ScZrF6 [Fm-3m, cubic] by PBE -> cell volume (32 atoms) 574.7 Å³, volume per atom 17.96 Å³